Calculated properties

monoclinic Cs2PuS3 (P21/m, #11) was studied in r2SCAN+rVV10, where its net magnetic moment equals 4.00 μB per formula unit.
Within GGA-PBEsol, monoclinic Fe7Rh4Ni3 (Pm, #6) (remark: another spin order may be lower) is found to have a total magnetic moment of 20.34 μB/formula unit.
trigonal Zr7Sn2C6 (P-3m1, #164) was studied in r²SCAN, where its total magnetic moment equals 0.00 μB/formula unit.
Within r2SCAN+rVV10, orthorhombic indium monosulfide (Pnnm, #58) is found to have a total spin moment per formula unit of 0.00 μB.
triclinic FeSnSe2O6 (P-1, #2) was studied in r2SCAN+U+rVV10, where its total spin moment per formula unit equals 0.00 μB.
triclinic Er2Cu(SO4)2(TeO3)2 (P-1, #2) was studied in r2SCAN+U (remark: 4f moments left out), where its net magnetic moment equals 0.00 μB/formula unit.
Within r²SCAN, monoclinic Mg4Ti7N12 (C2, #5) is found to have a net moment per formula unit of 0.00 μB.
tetragonal BaVN2 (P4/nmm, #129) was studied in r²SCAN, where its total magnetic moment equals 0.00 μB per formula unit.
Within r²SCAN, monoclinic AcAsO3 (P21/m, #11) is found to have a magnetic moment per formula unit of 0.00 μB.
Within HSE06+D3, trigonal Ge2As2Se5 (P-3m1, #164) is found to have a total spin moment of 0.00 μB per formula unit.
Within r2SCAN+U, triclinic Ba4Ni4MoO3(PO4)(P2O7)3 (P1, #1) (remark: the magnetic order is undecided) is found to have a magnetic moment of 1.00 μB/formula unit.
Within r²SCAN, cubic Ca3Ir3Si8 (F-43m, #216) is found to have a magnetic moment of 0.46 μB per formula unit.
Within HSE, BaCaIr2O8 (C2) (remark: another spin order may be lower) is found to have a net magnetic moment of 2.00 μB per formula unit.
Within r²SCAN, orthorhombic Cr5Al (Cmmm, #65) (remark: doubtful; other calculations of this phase find no net moment) is found to have a net magnetic moment of 3.00 μB per formula unit.
corundum-type vanadium(III) oxide was studied in revPBE (remark: in its own antiferromagnetic order), where its total magnetic moment per formula unit equals 0.00 μB.
Within r2SCAN+rVV10, tetragonal germania (P41212, #92) is found to have a magnetic moment of 0.00 μB/formula unit.
CaMnSi2O6 (C2/c) was studied in r2SCAN+U+rVV10, where its magnetic moment equals 0.00 μB per formula unit.
Within r²SCAN, PbRh3O6 (Cmmm) is found to have a total spin moment of 0.3 μB/formula unit.
Within r²SCAN, rhombohedral Fe2CoBe7Al2 (R-3m, #166) is found to have a total magnetic moment per formula unit of 3.90 μB.
Within GGA-PBE, trigonal LaMgIO6 (P312, #149) is found to have a total magnetic moment per formula unit of 0.00 μB.
Within PBE+U, tetragonal Gd3Hg4Ge (I4/mcm, #140) (remark: another spin order may be lower) is found to have a total magnetic moment per formula unit of 22.38 μB.
Pb27Ti2RuO33 (P1) was studied in r2SCAN+rVV10 (remark: the magnetic order is undecided), where its total magnetic moment equals 2.00 μB/formula unit.
W4Fe2C (Fd-3m) was studied in r²SCAN, where its total magnetic moment per formula unit equals 4.22 μB.
orthorhombic calcium antimonide (Pnma, #62) was studied in r²SCAN, where its magnetic moment per formula unit equals 0.00 μB.